DFT results

CuScSnSe₂S in #63
functional: r2SCAN shifted to the HSE06 gap
a-axis refractive index at 589 nm: 4.11
n (E ∥ b, λ = 589 nm): 4.07
c-axis refractive index at 589 nm: 4.21

BiInTa2O8 in P-1
functional: r2SCAN shifted to the HSE06 gap
refractive index at 589 nm at 16° to the c axis: 2.25
refractive index at 589 nm in a direction 26° from the b axis: 2.28
index of refraction at 589 nm approximately perpendicular to the bc-plane: 2.33

Cu₂WO₄ in #2
functional: r2SCAN shifted to the HSE06 gap
refractive index at 589 nm in a direction 52° from the b axis: 2.59
RI at 589 nm (vibration direction 38° from a): 2.73
refractive index at 589 nm at 38° to the c axis: 2.81

C₁₂H₇Cl₄NO₂S in #2
functional: r2SCAN+rVV10 shifted to the HSE06 gap
refractive index at 589 nm at 45° to the c axis: 1.70
RI at 589 nm (vibration direction 41° from a): 1.88
refractive index at 589 nm in a direction 45° from the b axis: 1.94

FrLi₂Bi in #59
functional: r2SCAN shifted to the HSE06 gap+SOC
a-axis refractive index at 589 nm: 3.49
n (E ∥ b, λ = 589 nm): 3.26
c-axis refractive index at 589 nm: 3.11

Sr₂CrTiO₆ in #12
functional: r2SCAN+U shifted to the HSE06 gap
index of refraction at 589 nm approximately perpendicular to the bc-plane: 2.30
refractive index at 589 nm at 5° to the c axis: 2.51
n (E ∥ b, λ = 589 nm): 2.52

TlFeCl3 in C2/c
functional: r2SCAN+U+rVV10 shifted to the HSE06 gap
n (E ∥ b, λ = 589 nm): 2.04
RI at 589 nm (vibration direction 30° from a): 2.04
refractive index at 589 nm at 35° to the c axis: 2.07

Sr(NO3)2 in Fdd2
functional: r2SCAN shifted to the HSE06 gap
a-axis refractive index at 589 nm: 1.72
n (E ∥ b, λ = 589 nm): 1.70
c-axis refractive index at 589 nm: 1.51
experimental value: Sr(NO3)2 (Pa-3): refractive index 1.567 (at 589.3 nm, 293 K); Sr(NO3)2 (cubic, Pa-3): refractive index 1.5878 (at 589 nm)

BaYBS₄ in #11
functional: r2SCAN shifted to the HSE06 gap
RI at 589 nm (vibration direction 51° from a): 2.41
n (E ∥ b, λ = 589 nm): 2.42
refractive index at 589 nm at 32° to the c axis: 2.47

Pr2NiZrO6 in P21/c
functional: r2SCAN+U shifted to the HSE06 gap
refractive index at 589 nm at 24° to the c axis: 2.10
n (E ∥ b, λ = 589 nm): 2.14
RI at 589 nm (vibration direction 11° from a): 2.14

NiFe(PO₄)₂ in #146
functional: r2SCAN+U shifted to the HSE06 gap
ordinary refractive index at 589 nm: 1.33
c-axis refractive index at 589 nm: 1.62

C₃H₇N₃O₄S in #14
functional: r2SCAN+rVV10 shifted to the HSE06 gap
refractive index at 589 nm at 49° to the c axis: 1.59
n (E ∥ b, λ = 589 nm): 1.64
RI at 589 nm (vibration direction 31° from a): 1.68

BaCaLaSbO₆ in #2
functional: r2SCAN shifted to the HSE06 gap
refractive index at 589 nm in a direction 44° from the b axis: 1.93
refractive index at 589 nm at 19° to the c axis: 1.94
RI at 589 nm (vibration direction 40° from a): 1.96

Na₂CaNpCl₈ in #10
functional: r2SCAN+rVV10 shifted to the HSE06 gap
RI at 589 nm (vibration direction 36° from a): 1.72
n (E ∥ b, λ = 589 nm): 1.75
refractive index at 589 nm at 39° to the c axis: 1.76

C₁₂H₁₈ClNO₂ in #4
functional: r2SCAN+rVV10 shifted to the HSE06 gap
RI at 589 nm (vibration direction 35° from a): 1.60
n (E ∥ b, λ = 589 nm): 1.71
refractive index at 589 nm at 20° to the c axis: 1.74

Rb₂PdBr₂Cl₂ in #65
functional: r2SCAN+rVV10 shifted to the HSE06 gap
a-axis refractive index at 589 nm: 1.95
n (E ∥ b, λ = 589 nm): 1.85
c-axis refractive index at 589 nm: 1.64

CsHgRhF₆ in #149
functional: r2SCAN shifted to the HSE06 gap
ordinary refractive index at 589 nm: 1.65
c-axis refractive index at 589 nm: 1.54

NaUVO5 in C2/c
functional: r2SCAN+U shifted to the HSE06 gap
c-axis refractive index at 589 nm: 2.21
RI (589 nm, ⊥ bc plane): 2.51
n (E ∥ b, λ = 589 nm): 2.54

Ga₃AlBr₆ in #36
functional: r2SCAN+rVV10 shifted to the HSE06 gap
a-axis refractive index at 589 nm: 2.18
n (E ∥ b, λ = 589 nm): 2.13
c-axis refractive index at 589 nm: 2.17

BaPO3F in P21/c
functional: r2SCAN shifted to the HSE06 gap
RI at 589 nm (vibration direction 36° from a): 1.62
n (E ∥ b, λ = 589 nm): 1.63
refractive index at 589 nm at 51° to the c axis: 1.63

Rb₂Al₂O(AsO₄)₂ in #2
functional: r2SCAN shifted to the HSE06 gap
RI at 589 nm (vibration direction 18° from a): 1.58
refractive index at 589 nm in a direction 41° from the b axis: 1.59
refractive index at 589 nm at 48° to the c axis: 1.61

RuH2Cl6 in C2/c
functional: r2SCAN+rVV10 shifted to the HSE06 gap
refractive index approximately perpendicular to (001) at a wavelength of 589 nm: 0.96
refractive index at 589 nm in a direction 16° from the b axis: 1.97
RI at 589 nm (vibration direction 16° from a): 2.14

CsTl₂FeCl₅ in #140
functional: r2SCAN+U+rVV10 shifted to the HSE06 gap
ordinary refractive index at 589 nm: 1.97
c-axis refractive index at 589 nm: 1.94

CuMn₂Ti₃(PO₄)₆ in #1
functional: r2SCAN+U shifted to the HSE06 gap
refractive index at 589 nm at 55° to the c axis: 1.76
refractive index at 589 nm at 38° to the c axis: 1.77
RI at 589 nm (vibration direction 24° from a): 1.79